A chemically disordered alloy of ZnGexSi1−xP2 (x = 0.5) in I-42d, #122 was studied in DFT-r2SCAN, where its volume equals 19.4 Å³ per atom.
SrYAgTeSe2 in Cmcm, #63 was studied in r2SCAN+rVV10, where its electrons per atom (filled shells, Ag 4d) equals 9.8, its band centre from the valence band top (filled shells, Ag 4d) equals -4.48 eV, its electrons per atom (filled shells, Y 4d) equals 1.8, its electrons per atom (filled shells, Te 5s) equals 1.8, its band centre from the valence band top (filled shells, Te 5s) equals -11.05 eV and its electrons per atom (filled shells, Te 5p) equals 4.9.
Zr4Ru2In5 in P2/m, #10 was studied in DFT-r2SCAN (remark: metallic, and in good metals electrons carry most of the heat), where its bulk over shear modulus equals 1.95, its longitudinal sound speed equals 4.56 km/s, its transverse sound speed equals 2.51 km/s, its mean sound speed equals 2.80 km/s, its Debye temperature equals 301 K and its minimum lattice thermal conductivity equals 0.70 W/(m K).
Within PBE0, Zr on Hf's site next to interstitial F in monoclinic HfO2 in P21/c (remark: Zr_Hf–F_i(+1) can rearrange into a lower defect; the host may rearrange around Zr_Hf–F_i(0); Zr_Hf–F_i can rearrange into a lower defect) is found to have a transition level above valence band (+1/0) of 0.88 eV.
Within r2SCAN with spin–orbit coupling, potassium tetrachlorogallate (KGaCl4) in Pnna, #52 is found to have a valence spin splitting of 0.00 meV, a valence spin splitting coefficient α of 0.00 eV Å, a conduction spin splitting of 0.00 meV and a conduction spin splitting coefficient α of 0.00 eV Å.
Within DFT-PBEsol, Si2SeS2 in Cc, #9 (constrained to the Ge2SeS2 lattice) is found to have a lowest optical phonon at the zone centre (negative if imaginary) of 31.40 cm⁻¹, a mean electronic relative permittivity of 5.458 and a long-wavelength refractive index (mean over directions) of 2.336.
Ba2Pt in R-3m was studied in r2SCAN+rVV10, where its unscreened plasma energy of free electrons equals 2.62 eV, its lowest plasmon equals 6.58 eV, its plasmonic quality −ε1/ε2 at 633 nm equals 0.21, its sunlight absorbed by an opaque piece equals 56 %, its daylight through a 10 nm film equals 54 % and its width of hyperbolic range equals 0.00 eV.
MAX-phase Zr2InN was studied in DFT-r2SCAN, where its states at the Fermi level equals 0.40 per eV per atom.
Within r2SCANh, RbCdSbF6 in P312, #149 is found to have a calculated band gap of 4.83 eV.
AgSb4 in P21/c, #14 was studied in r2SCAN+rVV10, where its states at the Fermi level equals 0.33 per eV per atom.
Within DFT-r2SCAN, SrZnF4 in P21/c, #14 is found to have a mean Bader charge (Sr) of 1.74 e, a mean Bader charge (Zn) of 1.51 e and a mean Bader charge (F) of -0.81 e.
Within DFT-r2SCAN, Rh2CuZn3 in Cmmm, #65 is found to have a volume of 13.1 Å³ per atom.
Ce3Pd3Bi4 in I-43d, #220 was studied in r2SCAN+D3, where its net magnetic moment equals 0.08 μB per atom.
C14H8AgN5 in C2/c, #15 was studied in r2SCAN+rVV10, where its energy above hull equals 308 meV/atom, its cohesive energy equals 5.33 eV/atom and its density equals 1.98 g/cm³.
Within AM05, Ni2PdIn4 in R-3m is found to have a density of states within about 0.2 eV of the Fermi level of 0.558 states/eV per atom.
Within r2SCAN and r2SCAN+rVV10, Ag2GaAlSe4 in I-4 is found to have a static dielectric constant of 9.3.
Within DFT-HSE06, LiInSnSe4 in I-4, #82 is found to have a calculated band gap of 2.30 eV.
Within DFT-r2SCAN, Ti4GaGeN2 in P-6m2, #187 is found to have a shear modulus of 110 GPa, a Young's modulus of 274 GPa, a Poisson ratio of 0.24, a density of 5.86 g/cm³, a hydrostatic bulk modulus of 176 GPa and a universal anisotropy index of 0.13.
Within DFT-r2SCAN, La2Mg4RuPd in Amm2, #38 is found to have a bulk modulus of 52 GPa.
1:2 ordered perovskite barium cobalt niobate was studied in DFT-HSE06, where its calculated least direct gap equals 3.52 eV.
Within r2SCAN+U, the (10-11) surface plane of SrCoRuO6 in P312, #149 (outermost layer a half-occupied layer of O, subsurface Co, from the bulk band edges) is found to have a surface ionization energy of 5.64 eV.
Within DFT-r2SCAN, CePt3Al2 in P6/mmm, #191 is found to have a field gradient Vzz (Al) of -2.54 ×10²¹ V/m², a field gradient's asymmetry (Al) of 0.02, a quadrupole coupling size (Al) of 9.01 MHz and a highest NQR line (Al) of 2.70 MHz.
Electrons in SnTe2S6 in C2/m was studied in HSE06 with spin–orbit coupling, where its highest power factor over relaxation time (300 K) equals 5.0 ×10¹⁰ W/(m K² s), its highest power factor over relaxation time (600 K) equals 17 ×10¹⁰ W/(m K² s) and its highest power factor over relaxation time (900 K) equals 31 ×10¹⁰ W/(m K² s).
Within DFT-r2SCAN, MgTiZnIn in Pmmm, #47 is found to have a plasma frequency of 3.33 eV, a rms Fermi velocity of 5.01 ×10⁵ m/s, a resistivity times mean free path of 24.3 ×10⁻¹⁶ Ω m², a lowest plasma frequency of 2.64 eV, a highest plasma frequency of 3.67 eV and a resistivity times mean free path along best axis of 18.9 ×10⁻¹⁶ Ω m².
Within DFT-r2SCAN, lithium azide (LiN3) in C2/m, #12 is found to have an elastic constant C33 of 150 GPa, an elastic constant C44 of 3.7 GPa and an elastic constant C66 of 22.5 GPa.
Within r2SCAN with HSE06 band edges, F on O's site in LaGeBO5 in P31 (site 3a at 0.55 0.39 0.66, in the growth that favours it most) is found to have a formation energy with Fermi level at valence band top (charge +1) of -2.09 eV, a formation energy with Fermi level at valence band top (charge 0) of 1.75 eV and a formation energy with Fermi level at valence band top (charge -1) of 4.50 eV.
Ba2CeUS6 in P21/c, #14 was studied in DFT-HSE06, where its calculated band gap equals 2.27 eV.
Hg2ZnTe3 in Cc, #9 was studied in r2SCAN+rVV10, where its mean electron effective mass equals 0.03 electron masses.
Within DFT-r2SCAN, YPd4AuAl2 in I4/mmm, #139 is found to have a plasma frequency of 4.08 eV, a rms Fermi velocity of 6.99 ×10⁵ m/s, a resistivity times mean free path of 21.8 ×10⁻¹⁶ Ω m², a lowest plasma frequency of 2.85 eV, a highest plasma frequency of 4.57 eV and a resistivity times mean free path along best axis of 17.4 ×10⁻¹⁶ Ω m².
I_i in vacancy-ordered double perovskite cesium hexaiodotellurate (μi fixed by the host's decomposition phases) was studied in r2SCAN+rVV10 with HSE06 band edges, where its formation energy with Fermi level at valence band top (charge +1) equals 0.59 eV, its formation energy with Fermi level at valence band top (charge 0) equals 1.76 eV and its formation energy with Fermi level at valence band top (charge -1) equals 3.45 eV.
C14H4Cl2N2O6 in P21/c was studied in r2SCAN+rVV10, where its energy above hull equals 497 meV/atom, its cohesive energy equals 5.35 eV/atom and its density equals 1.90 g/cm³.
Se_Te in TiSTe in P2/m, #10 (1 of 8 replaced) was studied in r2SCAN+D3(BJ), where its substitution energy equals -0.67 eV.